Calculated properties

TaZrSiBO₈ (No. 119) was studied in DFT (r2SCAN), where its ε_elec from r2SCAN equals 4.40.